DFT results

MgZr2O5 (Cmcm, no. 63) by r2SCAN => electronic permittivity 3.72, ionic permittivity 9.48, refractive index 1.93, birefringence 0.075, reflectance below the gap 0.101, electronic polarisability 12.3 Å³ per formula unit
Zr4InO2Se (P-6m2) by LDA => density of states within about 0.2 eV of the Fermi level 0.595 states/eV per atom
AuZn2 (I4/mmm), (211) surface by r2SCAN => surface energy 0.75 J/m²
CsAcSe2 (P63/mmc, no. 194), biaxial ε∥ = -0.8%, (11-20) plane by optB86b-vdW => volume 37.5 Å³ per atom
ordered ScHf2.5Zr2.5 (C2/m, no. 12) by r2SCAN => field gradient Vzz (Sc) -0.47 ×10²¹ V/m², field gradient's asymmetry (Sc) 0.07, quadrupole coupling size (Sc) 2.52 MHz, highest NQR line (Sc) 0.540 MHz
AgAu5Al2 (Immm, no. 71) by r2SCAN => plasma frequency 6.99 eV, rms Fermi velocity 10.9 ×10⁵ m/s, resistivity times mean free path 11.5 ×10⁻¹⁶ Ω m², lowest plasma frequency 6.49 eV, highest plasma frequency 7.39 eV, resistivity times mean free path along best axis 10.5 ×10⁻¹⁶ Ω m²
Rb3PbMg2Cl9 (P-3m1) by r²SCAN + SOC => r2SCAN gap with the coupling 3.81 eV
AgCr(SeO3)2 (Pna21) by r²SCAN+U => field gradient Vzz (Ag) -6.36 ×10²¹ V/m², field gradient's asymmetry (Ag) 0.92, field gradient Vzz (Cr) -1.45 ×10²¹ V/m², field gradient's asymmetry (Cr) 0.44, quadrupole coupling size (Cr) 5.26 MHz, highest NQR line (Cr) 2.71 MHz